Simulation summary

When trigonal Co₃Al₂Fe (P3̄m1, No. 164) is calculated with PBEsol, the density is 7.048 g/cm3, the mean distance to the closest neighbouring atom is 2.426 Å, the unit-cell edge length a is 3.987 Å, the c-axis length is 4.904 Å, the average distance between Fe and its 8 nearest neighbours is 2.441 Å and the average distance between Al and its 8 nearest neighbours is 2.447 Å.
When tetragonal Pd₅HgSe (P4/mmm, No. 123) is calculated with PBE, the density is 11.34 g/cm3, the formation energy with respect to competing phases is -19 meV per atom, the cohesion energy is 3.25 eV atom⁻¹ and the electronic density of states at the Fermi level N(E_F) is 0.33 per eV per atom.
We ran r2SCAN+rVV10 on trigonal Pb₂TeI₂ (P3̄m1, No. 164) and found that its density is 6.74 g/cm3, its formation energy with respect to competing phases is 8 meV per atom and its cohesion energy is 2.95 eV atom⁻¹.
We ran r²SCAN on orthorhombic ZrPtCu (Pnma, No. 62) and found that its density is 11.72 g/cm3, its formation energy with respect to competing phases is 129 meV per atom, its cohesion energy is 5.78 eV atom⁻¹ and its electronic density of states at the Fermi level N(E_F) is 0.43 per eV per atom.